First-principles data

PdIn in P213 | r2SCAN+rVV10 | plasma frequency along a: 5.37 eV | plasma frequency along b: 5.37 eV | plasma frequency along c: 5.37 eV | highest plasma frequency of any direction: 5.37 eV
MoSn₂ in #180 | r2SCAN+rVV10 | plasma frequency along a: 2.83 eV | plasma frequency along b: 2.83 eV | plasma frequency along c: 1.52 eV | highest plasma frequency of any direction: 2.83 eV
InGeTe₂ in #166 | r2SCAN+rVV10 | plasma frequency along a: 5.00 eV | plasma frequency along b: 5.00 eV | plasma frequency along c: 5.27 eV | highest plasma frequency of any direction: 5.27 eV